DFT results

When Si3Ge5 (space group P-43m) is calculated with GFN1-xTB (tight binding), the unit-cell volume (8 atoms) is 187.4 Å³.
When the Sr-Ag-Al compound Sr3Ag9Al2 (space group No. 71) is calculated with r²SCAN, the unit-cell volume (28 atoms) is 628.3 Å³.
When barium manganese selenide (BaMn3Se4) (space group No. 8) is calculated with r²SCAN, the unit-cell volume is 4338 Å³ and the number of formula units Z is 20.
When niobium tin oxide (Nb2SnO6) (space group No. 12) is calculated with r²SCAN, the unit-cell volume (18 atoms) is 259.7 Å³.
When the Ag-Sn compound AgSn (space group No. 187) is calculated with GGA-PBEsol, the unit-cell volume is 42.80 Å³, the number of formula units Z is 1 and the volume per atom is 21.40 Å³.
When scandium vanadium oxide (ScVO4) (space group No. 13) is calculated with r²SCAN, the unit-cell volume (Z = 2) is 122.4 Å³.
When α-Sb5O7I is calculated with optB86b-vdW, the unit-cell volume is 987.5 Å³ and the number of formula units Z is 4.
When tungsten molybdenum silicide (WMoSi4) (space group No. 3) is calculated with PET-OMat-S (machine-learned potential), the unit-cell volume is 244.2 Å³ and the number of formula units Z is 3.
We ran r²SCAN on ZnPtC4N4 (space group No. 132) and found that its unit-cell volume (20 atoms) is 385.4 Å³.
We ran GGA-PBEsol on antifluorite K2O and found that its unit-cell volume (12 atoms) is 254.2 Å³.
We ran r²SCAN+rVV10 on LaCa4Sr8Ba4AsS16 (space group No. 87) and found that its unit-cell volume (68 atoms) is 1884 Å³.
We ran GGA-PBE on beta-ZrNBr and found that its unit-cell volume (hexagonal axes, 18 atoms) is 380.3 Å³.
We ran HSE on RuFe5Ti3SiGe2 (space group No. 8) and found that its unit-cell volume (24 atoms) is 284.5 Å³.
We ran PET-OMat-S (machine-learned potential) on the Y-Pd-Zn-Al compound Y4PdZn2Al (space group No. 166) and found that its unit-cell volume (hexagonal axes, Z = 3) is 545.4 Å³ and its volume per atom is 22.73 Å³.
When bcc K is calculated with r²SCAN, the unit-cell volume is 152.8 Å³ and the number of atoms in the cell is 2.
We ran r²SCAN on sodium strontium yttrium selenide (NaSr2YSe4) (space group No. 65) and found that its unit-cell volume (16 atoms) is 458.6 Å³.
When niobium antimonide (NbSb) (space group No. 194) is calculated with r²SCAN+rVV10, the unit-cell volume (Z = 2) is 83.76 Å³ and the volume per atom is 20.94 Å³.
When the Mg-Sc-Hf compound MgScHf (space group No. 129) is calculated with r²SCAN, the unit-cell volume is 137.5 Å³ and the number of atoms in the cell is 6.
When strontium lanthanum titanium oxide (SrLaTi2O6) (space group No. 121) is calculated with r²SCAN-L, the unit-cell volume (20 atoms) is 241.8 Å³.
We ran PBE+U on Ti2PbCaO5S (space group No. 38) and found that its unit-cell volume (Z = 2) is 305.3 Å³.
When ScNa2SbTe4 (space group No. 10) is calculated with GGA-PBEsol, the unit-cell volume is 236.5 Å³ and the number of formula units Z is 1.
When GaAuSTe (space group No. 9) is calculated with GGA-PBEsol, the unit-cell volume (Z = 4) is 394.7 Å³ and the volume per atom is 24.67 Å³.
We ran HSE on Zn3CdSe2Te2 (space group No. 160) and found that its unit-cell volume (hexagonal axes) is 659.8 Å³, its number of formula units Z is 3 and its volume per atom is 27.49 Å³.
When RbAu2Se2 (space group C2/m) is calculated with r²SCAN+rVV10, the unit-cell volume is 551.2 Å³ and the number of atoms in the cell is 20.
We ran GGA-PBEsol on the Mg-Zn-Ga compound MgZn2Ga3 (space group No. 65) and found that its unit-cell volume is 198.3 Å³ and its number of atoms in the cell is 12.
We ran GGA-PBEsol on barium thallium arsenide (BaTlAs) (space group No. 156) and found that its unit-cell volume is 96.85 Å³ and its number of atoms in the cell is 3.
When the Au-Ni compound Au7Ni2 (space group No. 162) is calculated with EAM (force field), the unit-cell volume (Z = 1) is 142.4 Å³.
We ran HSE on LiAg2Al (space group Fm-3m) and found that its unit-cell volume (16 atoms) is 252.9 Å³.
We ran rev-vdW-DF2 on SnClI (space group No. 62) and found that its unit-cell volume (Z = 4) is 373.0 Å³ and its volume per atom is 31.09 Å³.
When tantalum zirconium carbide (TaZrC2) (space group No. 166) is calculated with rev-vdW-DF2, the unit-cell volume (hexagonal axes) is 285.4 Å³, the number of atoms in the cell is 24 and the volume per atom is 11.89 Å³.
We ran PBEsol+D3(BJ) on anorpiment (As2S3) (space group No. 2) (remark: doubtful: it relaxed to a cell whose proportions differ from the given one's by over 8%) and found that its unit-cell volume (20 atoms) is 425.7 Å³ and its volume per atom is 21.28 Å³.
When PdGeS4 (space group P2/m) is calculated with optPBE-vdW, the unit-cell volume is 124.3 Å³ and the number of formula units Z is 1.